{"compound": "Pt4Ag", "space_group": "Immm", "method": "r2SCAN", "small-sphere absorption in water over the 400–700 nm range [μm²/μm³]": 14, "small-sphere absorption in water over the 700–1350 nm range [μm²/μm³]": 2.3}
{"compound": "intermetallic Ca5Cu2Ga", "space_group": "#140", "method": "r2SCAN", "small-sphere absorption in water over the 400–700 nm range [μm²/μm³]": 41, "small-sphere absorption in water over the 700–1350 nm range [μm²/μm³]": 5.7}
{"compound": "Ti4Ru5Ge (titanium ruthenium germanide)", "space_group": "#123", "method": "r2SCAN", "small-sphere absorption in water over the 400–700 nm range [μm²/μm³]": 6.2, "small-sphere absorption in water over the 700–1350 nm range [μm²/μm³]": 2.2}
{"compound": "intermetallic CaCu6Ga12", "space_group": "#166", "method": "r2SCAN", "small-sphere absorption in water over the 400–700 nm range [μm²/μm³]": 7.6, "small-sphere absorption in water over the 700–1350 nm range [μm²/μm³]": 1.9}
{"compound": "intermetallic MgRhPt6", "space_group": "#123", "method": "r2SCAN", "small-sphere absorption in water over the 400–700 nm range [μm²/μm³]": 13, "small-sphere absorption in water over the 700–1350 nm range [μm²/μm³]": 2.7}
{"compound": "Co4InGe6", "space_group": "I-42m", "method": "r2SCAN", "small-sphere absorption in water over the 400–700 nm range [μm²/μm³]": 8.8, "small-sphere absorption in water over the 700–1350 nm range [μm²/μm³]": 5.5}
{"compound": "intermetallic Zr5Ir", "space_group": "#12", "method": "r2SCAN", "small-sphere absorption in water over the 400–700 nm range [μm²/μm³]": 14, "small-sphere absorption in water over the 700–1350 nm range [μm²/μm³]": 4.4}
{"compound": "Ba2AgZn4Ge3 (barium silver zinc germanide)", "space_group": "#115", "method": "r2SCAN", "small-sphere absorption in water over the 400–700 nm range [μm²/μm³]": 13, "small-sphere absorption in water over the 700–1350 nm range [μm²/μm³]": 5.7}
{"compound": "HfNi15Si4 (hafnium nickel silicide)", "space_group": "#123", "method": "r2SCAN", "small-sphere absorption in water over the 400–700 nm range [μm²/μm³]": 16, "small-sphere absorption in water over the 700–1350 nm range [μm²/μm³]": 2.6}
{"compound": "La9Sb5O5", "space_group": "#85", "method": "r2SCAN+rVV10", "small-sphere absorption in water over the 400–700 nm range [μm²/μm³]": 9.5, "small-sphere absorption in water over the 700–1350 nm range [μm²/μm³]": 2.9}
{"compound": "Pt4GaSi (platinum gallium silicide)", "space_group": "#123", "method": "r2SCAN", "small-sphere absorption in water over the 400–700 nm range [μm²/μm³]": 18, "small-sphere absorption in water over the 700–1350 nm range [μm²/μm³]": 4.5}
{"compound": "intermetallic Ca5MgAu6", "space_group": "#71", "method": "r2SCAN", "small-sphere absorption in water over the 400–700 nm range [μm²/μm³]": 37, "small-sphere absorption in water over the 700–1350 nm range [μm²/μm³]": 4.2}
{"compound": "intermetallic La2Rh3ZnGa4", "space_group": "#115", "method": "r2SCAN", "small-sphere absorption in water over the 400–700 nm range [μm²/μm³]": 21, "small-sphere absorption in water over the 700–1350 nm range [μm²/μm³]": 5.6}
{"compound": "intermetallic V2RhGa", "space_group": "#139", "method": "r2SCAN", "small-sphere absorption in water over the 400–700 nm range [μm²/μm³]": 10, "small-sphere absorption in water over the 700–1350 nm range [μm²/μm³]": 3.1}
{"compound": "ordered SrNi2Sb1.5As0.5", "space_group": "#115", "method": "r2SCAN", "small-sphere absorption in water over the 400–700 nm range [μm²/μm³]": 24, "small-sphere absorption in water over the 700–1350 nm range [μm²/μm³]": 8.5}
{"compound": "tricopper silicide", "space_group": "#223", "method": "r2SCAN", "small-sphere absorption in water over the 400–700 nm range [μm²/μm³]": 11, "small-sphere absorption in water over the 700–1350 nm range [μm²/μm³]": 3.9}
{"compound": "intermetallic Ba2MgAg4In3", "space_group": "#115", "method": "r2SCAN", "small-sphere absorption in water over the 400–700 nm range [μm²/μm³]": 30, "small-sphere absorption in water over the 700–1350 nm range [μm²/μm³]": 5.1}
{"compound": "intermetallic Ni4CuGa3", "space_group": "#123", "method": "r2SCAN", "small-sphere absorption in water over the 400–700 nm range [μm²/μm³]": 23, "small-sphere absorption in water over the 700–1350 nm range [μm²/μm³]": 6.6}
{"compound": "HfZr3N4", "space_group": "R-3m", "method": "r2SCAN", "small-sphere absorption in water over the 400–700 nm range [μm²/μm³]": 71, "small-sphere absorption in water over the 700–1350 nm range [μm²/μm³]": 0.54}
{"compound": "intermetallic ScCoAl3", "space_group": "#62", "method": "r2SCAN", "small-sphere absorption in water over the 400–700 nm range [μm²/μm³]": 14, "small-sphere absorption in water over the 700–1350 nm range [μm²/μm³]": 7.3}
{"compound": "intermetallic Ta2MoPd", "space_group": "#123", "method": "r2SCAN", "small-sphere absorption in water over the 400–700 nm range [μm²/μm³]": 9.7, "small-sphere absorption in water over the 700–1350 nm range [μm²/μm³]": 5.3}
{"compound": "intermetallic RhAu7", "space_group": "#225", "method": "r2SCAN", "small-sphere absorption in water over the 400–700 nm range [μm²/μm³]": 20, "small-sphere absorption in water over the 700–1350 nm range [μm²/μm³]": 2.8}
{"compound": "intermetallic HfZrNi", "space_group": "#69", "method": "r2SCAN", "small-sphere absorption in water over the 400–700 nm range [μm²/μm³]": 16, "small-sphere absorption in water over the 700–1350 nm range [μm²/μm³]": 3.6}
{"compound": "Sc3Zn3O (scandium zinc oxide)", "space_group": "#227", "method": "r2SCAN", "small-sphere absorption in water over the 400–700 nm range [μm²/μm³]": 20, "small-sphere absorption in water over the 700–1350 nm range [μm²/μm³]": 4.6}
{"compound": "intermetallic Sr3Cu2In3", "space_group": "#12", "method": "r2SCAN", "small-sphere absorption in water over the 400–700 nm range [μm²/μm³]": 32, "small-sphere absorption in water over the 700–1350 nm range [μm²/μm³]": 5.8}
{"compound": "La4BiAsSe2", "space_group": "#10", "method": "r2SCAN+rVV10", "small-sphere absorption in water over the 400–700 nm range [μm²/μm³]": 10, "small-sphere absorption in water over the 700–1350 nm range [μm²/μm³]": 16}
{"compound": "Hf2Zn3Ga3", "space_group": "Pmmm", "method": "r2SCAN", "small-sphere absorption in water over the 400–700 nm range [μm²/μm³]": 9.2, "small-sphere absorption in water over the 700–1350 nm range [μm²/μm³]": 6.7}
{"compound": "intermetallic CaPdAg4", "space_group": "#216", "method": "r2SCAN", "small-sphere absorption in water over the 400–700 nm range [μm²/μm³]": 30, "small-sphere absorption in water over the 700–1350 nm range [μm²/μm³]": 3.4}
{"compound": "intermetallic Sc2TiNi2", "space_group": "#71", "method": "r2SCAN", "small-sphere absorption in water over the 400–700 nm range [μm²/μm³]": 17, "small-sphere absorption in water over the 700–1350 nm range [μm²/μm³]": 4.8}
{"compound": "intermetallic TiPd4Cu5", "space_group": "#2", "method": "r2SCAN", "small-sphere absorption in water over the 400–700 nm range [μm²/μm³]": 13, "small-sphere absorption in water over the 700–1350 nm range [μm²/μm³]": 3.6}
{"compound": "La3Zn4Sn4", "space_group": "Immm", "method": "r2SCAN", "small-sphere absorption in water over the 400–700 nm range [μm²/μm³]": 12, "small-sphere absorption in water over the 700–1350 nm range [μm²/μm³]": 4.9}
{"compound": "Zr3N2 (zirconium nitride)", "space_group": "#164", "method": "r2SCAN", "small-sphere absorption in water over the 400–700 nm range [μm²/μm³]": 20, "small-sphere absorption in water over the 700–1350 nm range [μm²/μm³]": 5.4}